DFT results

According to r2SCAN with HSE06 band edges, Ca vacancy in parawollastonite (CaSiO3) (P21/c) (site 4e at 0.03 0.12 0.25) has a no. of unpaired e⁻ (charge +2) of 0.00, a no. of unpaired e⁻ (charge +1) of 1, a no. of unpaired e⁻ (charge 0) of 0.00, a no. of unpaired e⁻ (charge -1) of 1 and a no. of unpaired e⁻ (charge -2) of 0.00.

According to r2SCAN+rVV10, KZnInCl4 (P2_1/m) has a ratio of bulk modulus to shear modulus of 3.49, a longitudinal sound velocity of 2.72 km/s, a S-wave velocity VS of 1.24 km/s, an average sound speed v_avg of 1.40 km/s, a θ_Debye of 138 K and a κph,min of 0.32 W/mK.

At the r2SCAN+rVV10 with HSE06 band edges level, the tetragonal ZnF2(101)/tetragonal SnO2(101) interface, coincidence cell 3 shows a band offset VBM(ZnF2) − VBM(SnO2) of -1.24 eV and a band offset CBM(ZnF2) − CBM(SnO2) of 2.06 eV.

At the r²SCAN level, Ca2CuAl3 (P6_3/mmc) shows a critical temperature Tc (Coulomb pseudopotential μ* = 0.10) of 0.00 K and a critical temperature Tc (Coulomb pseudopotential μ* = 0.16) of 0.00 K.

According to r²SCAN, La6IrZn5 (Cmmm) has a Fermi-level DOS projected onto La 5d orbitals (per eV per La atom) of 1.00, a Fermi-level DOS projected onto La 4f orbitals (per eV per La atom) of 0.13, a Fermi-level DOS projected onto Ir 5d orbitals (per eV per Ir atom) of 0.28 and a Fermi-level DOS projected onto Zn 3d orbitals (per eV per Zn atom) of 0.014.

At the r2SCAN and HSE06 level, Ba2CuTeO6 (I4/mmm) shows an ion-clamped dielectric constant of 4.20, an ionic part of the relative permittivity of 12.6, a refractive index of 2.05, a linear birefringence of 0.104, a reflectance in the transparent region below the gap of 0.119 and an electronic polarizability of 16.8 Å³ per formula unit.

At the r²SCAN level, Ag2F3 (C2/c) shows a constant-volume specific heat (Cv, 298 K) of 0.420 J/g·K.

According to PBEsol, HfNbLiCuSn4 (Pmm2) has a V/N of 19.0 Å³ per atom.

According to r²SCAN, Mg2HfRh4Sn (P4/mmm) has a Re(ε) at 633 nm of 4.8 and an Im(ε) at 633 nm of 20.

At the r2SCAN+rVV10 with HSE06 band edges level, As_Si in SiAs4Se8 (F-43m) (under the most favorable growth conditions for the defect) shows a defect formation energy of the +1 charge state for EF at the valence band edge of 0.10 eV and a defect formation energy of the -1 charge state for EF at the valence band edge of 0.54 eV.

According to r2SCAN+rVV10, Ag2MgCl5 (C2/m) has a mean Bader charge on silver atoms of 0.74 e, a mean Bader charge on magnesium atoms of 1.74 e and a mean Bader charge on chlorine atoms of -0.65 e.

At the r²SCAN level, Sc2PdIn8 (P4/mmm) shows a single-crystal elastic constant C11 of 114 GPa, a single-crystal elastic constant C12 of 42.3 GPa, a single-crystal elastic constant C13 of 54.3 GPa, a single-crystal elastic constant C33 of 110 GPa, a single-crystal elastic constant C44 of 22.3 GPa and a single-crystal elastic constant C66 of 22.0 GPa.

At the r²SCAN level, orthorhombic lanthanum tantalate (remark: signs depend on the cell's orientation) shows a d15 of 4.9 pC/N, a d24 of 20.4 pC/N, a d31 of 6.5 pC/N, a d32 of 4.4 pC/N and a d33 of -15.4 pC/N.

At the r²SCAN level, LiEuO2 (Pnma) shows a first moment of the normalized lithium partial phonon density of states of 400 cm^-1, a first moment of the normalized europium partial phonon density of states of 133 cm^-1 and a first moment of the normalized oxygen partial phonon density of states of 338 cm^-1.

At the r2SCAN with spin–orbit coupling level, holes in C18H24CdN10O6 (P-1) (remark: The holes are so heavy that they may hop rather than move in bands, which the calculation assumes) shows a (PF/τ)_max (300 K) of 3.6 ×10¹⁰ W/(m K² s) and a (PF/τ)_max (900 K) of 3.5 ×10¹⁰ W/(m K² s).

According to r²SCAN, Mg2RuIrP2 (Ibam) has a plasma frequency of 3.09 eV, an rms band velocity at the Fermi level of 4.09 ×10⁵ m/s, an electrical resistivity times electron MFP of 22.3 ×10⁻¹⁶ Ω m², an ωp,min of 2.57 eV, a largest principal value of ωp of 3.37 eV and a product of resistivity and electron mean free path along the most favourable axis of 19.4 ×10⁻¹⁶ Ω m².

At the r2SCAN+rVV10 with HSE06 band edges level, F on Se's site in In2Se2S (I41md) (remark: further charges may be stable) shows a trap level Et − Ev (+1/−1) of 1.41 eV and a trap depth Ec − Et (+1/−1) of 0.94 eV.

At the PBEsol level, RbIrSe2 (R-3m) shows a bulk elastic modulus of 63 GPa.

At the r²SCAN level, LaAu9Bi2 (R-3m) shows a DOS(EF) of 0.39 per eV per atom.

According to r²SCAN, Rh substituting for Ti in C54 TiSi2 (Fddd) (12.5% Rh) has a lattice parameter a of 4.722 Å, a cell parameter along the b axis of 8.234 Å, a c lattice constant of 8.530 Å, an average distance from the dopant site to its 10 nearest neighbors of 2.684 Å and a volume change per atom of -1.058 %.

At the r²SCAN level, Y3Rh9Zn3Si2 (P-62m) shows an absorption cross section per unit volume of a small sphere in water from 400 to 700 nm of 17 μm²/μm³ and an absorption cross section per unit volume of a small sphere in water from 700 to 1350 nm of 6.0 μm²/μm³.

At the HSE06 with spin–orbit coupling level, holes in potassium nitrate-IV (remark: The holes are so heavy that they may hop rather than move in bands, which the calculation assumes) shows a thermoelectric power at 600 K and a carrier density of 1e+18 cm⁻³ of 847 μV K⁻¹, a thermoelectric power at 600 K and a carrier density of 1e+19 cm⁻³ of 649 μV K⁻¹, a thermoelectric power at 600 K and a carrier density of 1e+20 cm⁻³ of 450 μV K⁻¹ and a thermoelectric power at 600 K and a carrier density of 1e+21 cm⁻³ of 251 μV K⁻¹.

According to r2SCAN+U+rVV10, Cs3TlCo2Br8 (P-3m1) has a maximum sphere-projected spin moment of 2.57 μ_B.

At the r²SCAN level, CaRhAuGa2 (P4/nmm) shows an electric field gradient Vzz at Ca of 0.22 ×10²¹ V/m², an EFG asymmetry (Ca) of 0.00, a size of the Ca NMR quadrupolar coupling CQ of 0.214 MHz, a Ca NQR frequency ν_NQR (highest line) of 0.046 MHz, an electric field gradient Vzz at Rh of -1.89 ×10²¹ V/m² and an EFG asymmetry (Rh) of 0.00.